DFT results

ScIn3O6 [R-3] by DFT-PBEsol → single-crystal elastic constant C33 204.9 GPa, single-crystal elastic constant C44 63.56 GPa, Poisson's ratio (Voigt–Reuss–Hill average) 0.334, longitudinal sound velocity vl (polycrystalline) 6.198 km s⁻¹, polycrystalline transverse sound velocity 3.097 km s⁻¹, ΘD (elastic) 441.6 K
LaB6 [Pm-3m] by optB86b-vdW → single-crystal elastic constant C33 475 GPa, single-crystal elastic constant C44 89.8 GPa, single-crystal elastic constant C66 89.8 GPa [experiment: C44 90.1 GPa (single crystal, 300 K, sound velocity)]
CaB6 [Pm-3m] by vdW-DF-cx → single-crystal elastic constant C33 435 GPa, single-crystal elastic constant C44 37.9 GPa, single-crystal elastic constant C66 37.9 GPa
NbAl2C2 [R-3m] by DFT-HSE06 → single-crystal elastic constant C33 333.4 GPa, single-crystal elastic constant C44 58.24 GPa, Poisson's ratio (Voigt–Reuss–Hill average) 0.245, longitudinal sound velocity vl (polycrystalline) 8.297 km s⁻¹, polycrystalline transverse sound velocity 4.823 km s⁻¹, ΘD (elastic) 700.1 K
Fe2SiO4 [Pnma] by DFT (LDA) → single-crystal elastic constant C33 342 GPa, single-crystal elastic constant C44 62.6 GPa, single-crystal elastic constant C66 46.2 GPa
PbHgCl6 [R-3] by DFT-PBEsol → single-crystal elastic constant C33 41.35 GPa, single-crystal elastic constant C44 7.07 GPa, Poisson's ratio (Voigt–Reuss–Hill average) 0.344, longitudinal sound velocity vl (polycrystalline) 2.366 km s⁻¹, polycrystalline transverse sound velocity 1.155 km s⁻¹, ΘD (elastic) 130.0 K
RbScGeCl6 [P312] by BLYP → single-crystal elastic constant C33 12.65 GPa, single-crystal elastic constant C44 5.25 GPa, Poisson's ratio (Voigt–Reuss–Hill average) 0.320, longitudinal sound velocity vl (polycrystalline) 3.016 km s⁻¹, polycrystalline transverse sound velocity 1.551 km s⁻¹, ΘD (elastic) 159.5 K
spinel Sn3N4 [Fd-3m] by r2SCAN+D3 → single-crystal elastic constant C33 288 GPa, single-crystal elastic constant C44 143 GPa, single-crystal elastic constant C66 143 GPa
Mg2ZrTiIr2Zn2 [P-4m2] by DFT-r2SCAN → single-crystal elastic constant C33 182.8 GPa, single-crystal elastic constant C44 76.95 GPa, Poisson's ratio (Voigt–Reuss–Hill average) 0.336, longitudinal sound velocity vl (polycrystalline) 4.808 km s⁻¹, polycrystalline transverse sound velocity 2.388 km s⁻¹, ΘD (elastic) 316.9 K
Au3BaB2 [P6/mmm] by DFT-PBEsol → single-crystal elastic constant C33 219.2 GPa, single-crystal elastic constant C44 57.66 GPa, Drude ħω_p (rms average over x, y and z) 5.497 eV, free-carrier plasma energy in the ab plane 5.138 eV, c-axis unscreened plasma energy 6.152 eV, ρ0λ averaged over transport directions 12.02 10⁻¹⁶ Ω m²
CuAuSn [I4mm] by DFT-HSE06 → single-crystal elastic constant C33 236.2 GPa, single-crystal elastic constant C44 36.90 GPa, Poisson's ratio (Voigt–Reuss–Hill average) 0.402
SrGeF6 [R-3] by DFT-PBEsol → single-crystal elastic constant C33 27.79 GPa, single-crystal elastic constant C44 18.64 GPa, Poisson's ratio (Voigt–Reuss–Hill average) -0.104, longitudinal sound velocity vl (polycrystalline) 2.422 km s⁻¹, polycrystalline transverse sound velocity 1.792 km s⁻¹, ΘD (elastic) 224.2 K